* Pr2Ir2Ga in C2/c: r²SCAN volume 21.9 Å³/atom
* Al5Cu2Ni2Co in P4mm, (110) slab, 8.2 Å thin film: GGA-PBEsol magnetic moment 0.00 μB/atom
* GaGeO3 in P-31m: r²SCAN mean Bader basin volume (Ga) 6.7 Å³, mean Bader basin volume (Ge) 12.1 Å³, mean Bader basin volume (O) 14.2 Å³
* Al2Ge2O7 in C2/c, small hole polaron: r²SCAN trapping energy 1.00 eV, level above valence band 2.94 eV, distortion energy 1.94 eV, hopping barrier 0.49 eV
* LaCrSe3 in Pnma: r²SCAN mean phonon frequency 150 cm-1, Debye temperature of the mean phonon frequency 287 K, widest phonon gap 18 cm-1, zero point energy 27.8 meV/atom, isochoric specific heat at 298 K 0.278 J/(g K)
* Mg2RuGe in P63/mmc: r²SCAN unscreened plasma energy of free electrons 5.05 eV, least unscreened plasma energy over polarisations 3.27 eV, plasmonic quality −ε1/ε2 at 633 nm 0.29, sunlight absorbed by an opaque piece 45 %, mean interband ε2 from 800 to 2500 nm 18
* OsCaSi in P4/nmm: r²SCAN resistivity times mean free path along worst axis 116 ×10⁻¹⁶ Ω m²
* Sr3BaO3 in R3m: r²SCAN hole mass (harmonic mean over directions) 1.258 m_e, highest zone-centre vibration of the computed cell 353.3 cm⁻¹, energy of mixing from Ba4O3 and Sr4O3 in the P-43m structure 7.519 meV/atom
* PtRh2Ru in I-4m2, +0.5% uniaxial deformation along [001]: HSE (remark: without LO-TO splitting) highest zone-center phonon 219 cm-1
* CuAgBaSe2 in Cmme: r2SCAN+rVV10 shifted to the HSE06 gap theoretical onset above band gap 0.45 eV, onset of direct absorption at 10 per μm 2.71 eV, direct absorption at 589 nm 0.00 per μm, efficiency of an ideal solar cell 0.5 μm thick by direct absorption 12.7 %
* Mn2ZnMgO6 in R3: r2SCAN+U elastic constant (C11) 347 GPa, elastic constant (C12) 136 GPa, elastic constant (C13) 108 GPa, elastic constant (C33) 280 GPa, elastic constant (C44) 65.6 GPa, elastic constant (C14) 13.9 GPa
* In3CoBa in Pm-3m: r²SCAN log moment slope with log volume 2.97, hydrostatic bulk modulus 53.6 GPa